We ran r²SCAN+U on ScWO4 [Cmmm] and found that its isochoric molar heat capacity at 50 K is 13.2 J/(mol K), its isochoric molar heat capacity at 100 K is 42.0 J/(mol K), its isochoric molar heat capacity at 200 K is 87.6 J/(mol K), its isochoric molar heat capacity at 298 K is 112.2 J/(mol K), its isochoric molar heat capacity at 600 K is 138.0 J/(mol K) and its isochoric molar heat capacity at 1000 K is 145.2 J/(mol K).
We ran PBEsol+DMFT on ScV2B6 [P6/mmm] and found that its electronic specific heat coefficient is 8.199 mJ/(mol K²).